Calculated properties

monoclinic zirconia, defect pair of a calcium atom occupying a zirconium lattice site and an yttrium atom occupying a zirconium lattice site by DFT-r2SCAN → lowest total energy found for defects 4.56 Å apart minus that of the nearest pair in the -3 charge state -0.09 eV
2H-molybdenum disulfide (space group P6_3/mmc), defect pair of an oxygen atom occupying a sulfur lattice site and a rhenium atom occupying a molybdenum lattice site by DFT-r2SCAN → lowest total energy found for defects 3.98 Å apart minus that of the nearest pair in the +1 charge state -0.18 eV, lowest total energy found for defects 4.61 Å apart minus that of the nearest pair in the +1 charge state -0.20 eV, lowest total energy found for defects 5.08 Å apart minus that of the nearest pair in the +1 charge state -0.17 eV
wurtzite gallium nitride, defect pair of a carbon atom occupying a gallium lattice site and a calcium atom occupying a gallium lattice site by DFT-r2SCAN → lowest total energy found for defects 4.5 Å apart minus that of the nearest pair in the 0 charge state 1.22 eV
CuAu-I ordered InGaAs2 (space group P-4m2), Sn on In's site next to Te on As's site, an ordered alloy by DFT-r2SCAN → lowest total energy found for defects 4.8 Å apart minus that of the nearest pair in the +2 charge state -0.21 eV, lowest total energy found for defects 4.91 Å apart minus that of the nearest pair in the +2 charge state -0.21 eV
rutile tin dioxide (space group P4_2/mnm), defect pair of an aluminum atom occupying a tin lattice site and a tantalum atom occupying a tin lattice site by DFT-r2SCAN → lowest total energy found for defects 4.76 Å apart minus that of the nearest pair in the 0 charge state 0.19 eV
bixbyite indium oxide, defect pair of a fluorine atom occupying an oxygen lattice site and a silicon atom occupying an indium lattice site by DFT-r2SCAN → lowest total energy found for defects 4.78 Å apart minus that of the nearest pair in the +2 charge state 0.63 eV, lowest total energy found for defects 4.98 Å apart minus that of the nearest pair in the +2 charge state 0.31 eV
wurtzite aluminum nitride, defect pair of a calcium atom occupying an aluminum lattice site and a silicon atom occupying an aluminum lattice site by DFT-r2SCAN → lowest total energy found for defects 4.37 Å apart minus that of the nearest pair in the 0 charge state 0.29 eV
cubic gallium arsenide, defect pair of a boron atom occupying a gallium lattice site and a beryllium atom occupying a gallium lattice site by DFT-r2SCAN → lowest total energy found for defects 5.67 Å apart minus that of the nearest pair in the -1 charge state -0.05 eV